DFT results

Within r2SCAN, CaMgAu2Ga2 (P-3m1) is found to have an electronic density of states at the Fermi level N(E_F) of 0.34 per eV per atom.

Within PBEsol, Co8Mn (I4/mmm) is found to have an average phonon-limited current spin polarization of 84 %, a max. current spin polarization P_max over all directions (e–ph scattering only) of 87 %, a magnitude of the average transport spin polarization (electron–phonon scattering only) of 84 % and a phonon-limited electrical resistivity at room temperature in the lowest-resistivity direction of 7.71 μΩ-cm.

Within r2SCAN, Sn2AgPd (P-3m1) is found to have a reflectivity at 450 nm of 72 %, a reflectivity at 550 nm of 72 %, a reflectivity at 633 nm of 77 % and a reflectivity at 650 nm of 77 %.

Within r2SCAN+U, β-ferrous sulphate is found to have a shear modulus μ of 40.0 GPa, an elastic modulus (E) of 102 GPa, a Poisson's ratio ν of 0.28, a density ρ of 3.53 g/cc, a bulk modulus (K) of 73.1 GPa and a universal elastic anisotropy index of 0.28. Measurements on FeSO4 (orthorhombic) find a density of 3.65 g/cm³ (298 K).

CrSbS2 (Pc) was studied in r2SCAN+rVV10, where its mean Bader atomic volume of chromium equals 9.3 Å3, its mean Bader atomic volume of antimony equals 27.3 Å3 and its mean Bader atomic volume of sulfur equals 22.0 Å3.

the CoTa4P(110) surface (P4/mcc) (terminated by half a plane of CoP, with Ta beneath) was studied in r2SCAN, where its E_vac − E_F equals 4.22 eV.

tetragonal Hf3Ge(100)/orthorhombic SrBi2Ta2O9(100) was studied in r2SCAN+rVV10 with HSE06 band edges (remark: this method failed a lab check: a barrier's change between two metals on one substrate), where its E_c − E_F at the interface equals 0.33 eV and its E_F − E_v at the interface equals 3.40 eV.

Within r2SCAN, GaPd6Ba2P (R-3m) is found to have an ε_1 at 633 nm of 2.9 and an imaginary dielectric function ε_2(633 nm) of 16.

Within r2SCAN+rVV10, Y4GeTe3 (Cmmm) is found to have a small-sphere absorption in water over the 400–700 nm range of 15 μm²/μm³ and a small-sphere absorption in water over the 700–1350 nm range of 14 μm²/μm³.

A neutral Sb vacancy in Al5P4Sb (I-4) (40-atom cell, from the pure elements) was studied in PBEsol, where its formation enthalpy equals 3.48 eV.

Within r2SCAN+rVV10, UKSe4 (C2/m) is found to have a formation enthalpy of -1.19 eV per atom.

Within r2SCAN, an electron trapped by its own lattice distortion in half-Heusler RhZrSb (remark: no self-trapped carrier was found) is found to have an E_trap of 0.00 eV.